Calculated properties

| compound | symmetry | system | method | magnetic moment [Bohr magnetons per atom] |
|---|---|---|---|---|
| Au₂MgSi₂Ti | P-6m2 | cell parameters taken from MgScAu₂Si₂ | HSE06 hybrid DFT | 0.01 |